Simulation summary

Ca8GaGe2 [C2/m]; r2SCAN meta-GGA; energy above hull: 76 meV/atom; cohesive energy: 2.91 eV/atom; states at Fermi level: 0.35 per eV per atom; unenhanced Sommerfeld coefficient: 9.0 mJ/(mol K²); density: 2.64 g/cm³
InRhHfMg [P4mm, No. 99]; r2SCAN meta-GGA; energy above hull: 45 meV/atom; cohesive energy: 4.51 eV/atom; states at Fermi level: 0.33 per eV per atom; unenhanced Sommerfeld coefficient: 3.08 mJ/(mol K²); density: 9.26 g/cm³; formation energy with spin-orbit coupling: -0.532 eV/atom